crystal; symmetry; system; method; remark; result
TeO2 on SnS2; -; -; HSE06 with r2SCAN's spin-orbit shift; -; "computed lower sheet's gap 2.46 eV; computed upper sheet's gap 3.67 eV"
MgPd6Pt; P4/mmm; -; r2SCAN; -; site moments (Pt) 0.21 μB
FeB; Cmcm; applied [100]–[001] shear of +6.75%; CHGNet 0.3.0 (machine-learned potential); -; lowest optical phonon at the zone centre (negative if imaginary) 147.5 cm⁻¹
Y3IrAg2In3; P-62m; -; r2SCAN; -; "unscreened plasma energy of free electrons 3.46 eV; least unscreened plasma energy over polarisations 2.75 eV; lowest plasmon 12.45 eV; sunlight absorbed by an opaque piece 45 %; daylight through a 10 nm film 26 %; width of hyperbolic range 0.00 eV"
Au(100)/LaSF(001) interface; -; -; r2SCAN+rVV10; this method failed a lab check: work of separation; work of separation 1.02 J/m²
K2Tl2SnBr6; C2/m; -; r2SCAN+rVV10; -; "field gradient Vzz (K) 0.60 ×10²¹ V/m²; field gradient's asymmetry (K) 0.70; quadrupole coupling size (K) 0.879 MHz; highest NQR line (K) 0.474 MHz; field gradient Vzz (Tl) -1.79 ×10²¹ V/m²; field gradient's asymmetry (Tl) 0.63"
K4GeSe4; P-43n; Se-site N, site 8e, (x, y, z) = (0.4, 0.4, 0.4), μ limit with the lowest defect E_form; r2SCAN+rVV10 with HSE06 band edges; -; formation energy with Fermi level in mid gap 3.27 eV
Tl2CuFeGa2Te6; P-4m2; -; r2SCAN+rVV10; -; formation energy -0.27 eV/atom
Ba4PbSe5; I4; -; r2SCAN+rVV10 shifted to the HSE06 gap; -; "onset of direct absorption at 1 per μm 3.22 eV; computed onset above band gap 0.29 eV; onset of direct absorption at 10 per μm 3.26 eV; direct absorption at 589 nm 0.00 per μm; efficiency of an ideal solar cell 0.5 μm thick by direct absorption 2.6 %"
Al(001)/PtSi(111) interface; -; -; r2SCAN+rVV10; -; spacing 1.51 Å
RhPSe; P2_13; H interstitial defect; r2SCAN with HSE06 band edges; -; "transition level above valence band (+1/-1) 1.25 eV; transition level below conduction band (+1/-1) 0.60 eV"
Na2Ca3B5O8(SO4)2(OH)2Cl; C2/c; O vacancy, site 8f at 0.22 0.03 0.39; r2SCAN with HSE06 band edges; further charges may be stable; "transition level above valence band (+2/0) 2.77 eV; transition level below conduction band (+2/0) 4.74 eV"
AcTc2O8Br; C2/m; -; r2SCAN; -; "field gradient Vzz (Ac) 13.2 ×10²¹ V/m²; field gradient's asymmetry (Ac) 0.19; field gradient Vzz (Tc) -0.51 ×10²¹ V/m²; field gradient's asymmetry (Tc) 0.04; quadrupole coupling size (Tc) 1.60 MHz; highest NQR line (Tc) 0.267 MHz"
Pt6Ga2B; Fm-3m; -; r2SCAN; -; "colour CIELAB (L*) 83; colour CIELAB (a*) 0.00; colour CIELAB (b*) 9; colour CIELAB (C*) 9"
Sc8Cu2Au; C2/m; -; r2SCAN; -; "field gradient Vzz (Cu) -2.71 ×10²¹ V/m²; quadrupole coupling size (Cu) 14.4 MHz; highest NQR line (Cu) 7.86 MHz"
Cs2NaScBi2; Ibam; -; r2SCAN+rVV10; -; "energy above hull 0.0 meV/atom; cohesive energy 2.73 eV/atom; density 5.15 g/cm³; formation energy with spin-orbit coupling -0.719 eV/atom"